Calculated properties

Pd3PtTe8 (space group C2/m) by r2SCAN+rVV10 -> energy above hull (E_hull) 1 meV per atom, atomization energy per atom 3.66 eV/atom, DOS at EF 0.47 per eV per atom, bare Sommerfeld coefficient 13.4 mJ/(mol K²), density 8.65 g/cm3, heat of formation with spin-orbit effects included -0.358 eV/atom
Sc3Ni4Zn (space group #166) by DFT (r2SCAN) -> energy above hull (E_hull) 82 meV per atom, atomization energy per atom 4.43 eV/atom, DOS at EF 0.66 per eV per atom, bare Sommerfeld coefficient 12.48 mJ/(mol K²), density 6.23 g/cm3
RhPt2Al3 (space group P4/mmm) by DFT (r2SCAN) -> energy above hull (E_hull) 96 meV per atom, atomization energy per atom 5.63 eV/atom, DOS at EF 0.34 per eV per atom, bare Sommerfeld coefficient 4.74 mJ/(mol K²), density 11.33 g/cm3, heat of formation with spin-orbit effects included -1.008 eV/atom
La2Ni4BiSb3 (space group #115) by DFT (r2SCAN) -> energy above hull (E_hull) 21 meV per atom, atomization energy per atom 4.31 eV/atom, DOS at EF 0.46 per eV per atom, bare Sommerfeld coefficient 10.8 mJ/(mol K²), density 8.72 g/cm3, heat of formation with spin-orbit effects included -0.654 eV/atom
MnPdIrO6 (space group P-31c) by r2SCAN+U -> energy above hull (E_hull) 121 meV per atom, DOS at EF 0.15 per eV per atom, bare Sommerfeld coefficient 3.24 mJ/(mol K²), density 7.65 g/cm3, heat of formation with spin-orbit effects included -1.049 eV/atom
Ti6Fe5Zn (space group Immm) by DFT (r2SCAN) -> energy above hull (E_hull) 30 meV per atom, atomization energy per atom 4.61 eV/atom, DOS at EF 0.62 per eV per atom, bare Sommerfeld coefficient 17.5 mJ/(mol K²), density 6.37 g/cm3
ZrMn2Ga4 (space group #139) by DFT (r2SCAN) -> energy above hull (E_hull) 55 meV per atom, atomization energy per atom 3.71 eV/atom, DOS at EF 0.39 per eV per atom, bare Sommerfeld coefficient 6.37 mJ/(mol K²), density 7.34 g/cm3
BaRhIn (space group #14) by DFT (r2SCAN) -> energy above hull (E_hull) 0.0 meV per atom, atomization energy per atom 3.80 eV/atom, DOS at EF 0.50 per eV per atom, bare Sommerfeld coefficient 3.54 mJ/(mol K²), density 6.67 g/cm3
BaCaInGa (space group #216) by DFT (r2SCAN) -> energy above hull (E_hull) 125 meV per atom, atomization energy per atom 2.77 eV/atom, DOS at EF 0.43 per eV per atom, bare Sommerfeld coefficient 4.04 mJ/(mol K²), density 4.76 g/cm3
Ca3Mg7Ag4 (space group #12) by DFT (r2SCAN) -> energy above hull (E_hull) 18 meV per atom, atomization energy per atom 2.32 eV/atom, DOS at EF 0.47 per eV per atom, bare Sommerfeld coefficient 15.7 mJ/(mol K²), density 3.60 g/cm3
Sc4HfAl5 (space group #123) by DFT (r2SCAN) -> energy above hull (E_hull) 22 meV per atom, atomization energy per atom 4.50 eV/atom, DOS at EF 0.59 per eV per atom, bare Sommerfeld coefficient 13.9 mJ/(mol K²), density 4.27 g/cm3, heat of formation with spin-orbit effects included -0.456 eV/atom
Rh3InC (space group Pm-3m) by DFT (r2SCAN) -> energy above hull (E_hull) 32 meV per atom, atomization energy per atom 5.47 eV/atom, DOS at EF 0.17 per eV per atom, bare Sommerfeld coefficient 2.05 mJ/(mol K²), density 10.63 g/cm3
PtZn8 (space group #139) by DFT (r2SCAN) -> energy above hull (E_hull) 62 meV per atom, atomization energy per atom 2.10 eV/atom, DOS at EF 0.22 per eV per atom, bare Sommerfeld coefficient 4.77 mJ/(mol K²), density 9.47 g/cm3, heat of formation with spin-orbit effects included -0.153 eV/atom
MgPtAuIn (space group P4mm) by DFT (r2SCAN) -> energy above hull (E_hull) 91 meV per atom, atomization energy per atom 3.85 eV/atom, DOS at EF 0.28 per eV per atom, bare Sommerfeld coefficient 2.60 mJ/(mol K²), density 12.52 g/cm3, heat of formation with spin-orbit effects included -0.521 eV/atom
AgCu2I4 (space group #111) by r2SCAN+rVV10 -> energy above hull (E_hull) 17 meV per atom, atomization energy per atom 2.67 eV/atom, DOS at EF 0.74 per eV per atom, bare Sommerfeld coefficient 12.25 mJ/(mol K²), density 5.62 g/cm3, heat of formation with spin-orbit effects included -0.200 eV/atom
CrRh3Pt2 (space group #65) by DFT (r2SCAN) -> energy above hull (E_hull) 68 meV per atom, atomization energy per atom 5.33 eV/atom, DOS at EF 1.19 per eV per atom, bare Sommerfeld coefficient 16.86 mJ/(mol K²), density 14.73 g/cm3, heat of formation with spin-orbit effects included -0.140 eV/atom